DFT results

Task: estimate the r2SCAN+SOC result for Y2CrN4 (P21/m).
Answer: S (undoped, τ ∝ 1/DOS, 900 K) -166 uV/K

Q: What does r2SCAN+SOC give for Li2MgPb (Fm-3m) (remark: The undoped crystal's own electrons and holes change the coefficient by 10 μV/K or more up to 10²¹ per cm³ at 300 K, up to 10²¹ at 600 K and up to 10²¹ at 900 K, and the second set's often at heavier doping and lower temperature too. Those values hang on the overlap, and on giving electrons and holes the same relaxation time. r2SCAN can close a real gap. HSE06 gives these bands no gap)?
A: The S (undoped, τ ∝ 1/DOS, 300 K) is -1 uV/K, the S (undoped, τ ∝ 1/DOS, 600 K) is -4 uV/K and the S (undoped, τ ∝ 1/DOS, 900 K) is -6 uV/K.

Q: What does r2SCAN+SOC give for Ta2PdS6 (C2/m) (remark: The undoped crystal's own electrons and holes change the coefficient by 10 μV/K or more up to 10²⁰ per cm³ at 300 K, up to 10²⁰ at 600 K and up to 10²⁰ at 900 K, and the second set's often at heavier doping and lower temperature too. Those values, of which some even have their sign reversed, hang on the overlap, and on giving electrons and holes the same relaxation time. r2SCAN can close a real gap. HSE06 gives these bands a gap of 0.32 eV)?
A: The S (undoped, τ ∝ 1/DOS, 300 K) is 60 uV/K, the S (undoped, τ ∝ 1/DOS, 600 K) is 59 uV/K and the S (undoped, τ ∝ 1/DOS, 900 K) is 54 uV/K.

Task: estimate the HSE06+SOC result for AuAsO3 (C2/m).
Answer: S (undoped, τ ∝ 1/DOS, 300 K) -447 uV/K, S (undoped, τ ∝ 1/DOS, 600 K) -263 uV/K and S (undoped, τ ∝ 1/DOS, 900 K) -201 uV/K

Task: estimate the HSE06+SOC result for Sr3SiO (Imma).
Answer: S (undoped, τ ∝ 1/DOS, 300 K) 183 uV/K, S (undoped, τ ∝ 1/DOS, 600 K) -16 uV/K and S (undoped, τ ∝ 1/DOS, 900 K) -52 uV/K

Task: estimate the HSE06+SOC result for BaCaMgP2 (Cmc21).
Answer: S (undoped, τ ∝ 1/DOS, 900 K) -482 uV/K

Q: What does r2SCAN+SOC give for Ca4GeSi (R-3m) (remark: The undoped crystal's own electrons and holes change the coefficient by 10 μV/K or more up to 10¹⁹ per cm³ at 600 K and up to 10²⁰ at 900 K, and the second set's often at heavier doping and lower temperature too. Those values, of which some even have their sign reversed, hang on the gap, and on giving electrons and holes the same relaxation time. r2SCAN usually makes a gap too narrow)?
A: The S (undoped, τ ∝ 1/DOS, 600 K) is -624 uV/K and the S (undoped, τ ∝ 1/DOS, 900 K) is -413 uV/K.

Task: estimate the HSE06+SOC result for tetragonal CsAuCl3 perovskite.
Answer: S (undoped, τ ∝ 1/DOS, 600 K) 57 uV/K and S (undoped, τ ∝ 1/DOS, 900 K) -37 uV/K

Task: estimate the r2SCAN+SOC result for PbCl2-type ThS2.
Answer: S (undoped, τ ∝ 1/DOS, 900 K) -296 uV/K

Q: What does r2SCAN+SOC give for In3GaN4 (Cm) (remark: The undoped crystal's own electrons and holes change the coefficient by 10 μV/K or more up to 10¹⁹ per cm³ at 600 K and up to 10²⁰ at 900 K, and the second set's often at heavier doping and lower temperature too. Those values, of which some even have their sign reversed, hang on the gap, and on giving electrons and holes the same relaxation time. r2SCAN usually makes a gap too narrow. HSE06 gives these bands a gap of 1.02 eV)?
A: The S (undoped, τ ∝ 1/DOS, 300 K) is -487 uV/K, the S (undoped, τ ∝ 1/DOS, 600 K) is -208 uV/K and the S (undoped, τ ∝ 1/DOS, 900 K) is -128 uV/K.

Task: estimate the HSE06+SOC result for CuIn2PS2 (I-4m2).
Answer: S (undoped, τ ∝ 1/DOS, 600 K) -806 uV/K and S (undoped, τ ∝ 1/DOS, 900 K) -525 uV/K

Task: estimate the r2SCAN+SOC result for tetragonal WO3 (P4/ncc) (remark: The undoped crystal's own electrons and holes change the coefficient by 10 μV/K or more up to 10¹⁸ per cm³ at 900 K, and the second set's often at heavier doping and lower temperature too. Those values hang on the gap, and on giving electrons and holes the same relaxation time. r2SCAN usually makes a gap too narrow. HSE06 gives these bands a gap of 2.33 eV).
Answer: S (undoped, τ ∝ 1/DOS, 900 K) -845 uV/K

Q: What does HSE06+SOC give for L12 YAl3 (Pm-3m)?
A: The S (undoped, τ ∝ 1/DOS, 300 K) is 1 uV/K, the S (undoped, τ ∝ 1/DOS, 600 K) is 2 uV/K and the S (undoped, τ ∝ 1/DOS, 900 K) is 2 uV/K.

Task: estimate the HSE06+SOC result for BaP2 (P21/c).
Answer: S (undoped, τ ∝ 1/DOS, 600 K) -890 uV/K and S (undoped, τ ∝ 1/DOS, 900 K) -614 uV/K

Task: estimate the r2SCAN+SOC result for RhSbO4 (I41md) (remark: The undoped crystal's own electrons and holes change the coefficient by 10 μV/K or more up to 10¹⁸ per cm³ at 600 K and up to 10²⁰ at 900 K, and the second set's often at heavier doping and lower temperature too. Those values, of which some even have their sign reversed, hang on the gap, and on giving electrons and holes the same relaxation time. r2SCAN usually makes a gap too narrow. HSE06 gives these bands a gap of 1.98 eV).
Answer: S (undoped, τ ∝ 1/DOS, 600 K) -600 uV/K and S (undoped, τ ∝ 1/DOS, 900 K) -389 uV/K

Q: What does r2SCAN+SOC give for Ag2CdSiSe4 (I-42m) (remark: The undoped crystal's own electrons and holes change the coefficient by 10 μV/K or more up to 10¹⁹ per cm³ at 900 K, and the second set's often at heavier doping and lower temperature too. Those values hang on the gap, and on giving electrons and holes the same relaxation time. r2SCAN usually makes a gap too narrow. HSE06 gives these bands a gap of 1.40 eV)?
A: The S (undoped, τ ∝ 1/DOS, 600 K) is -644 uV/K and the S (undoped, τ ∝ 1/DOS, 900 K) is -413 uV/K.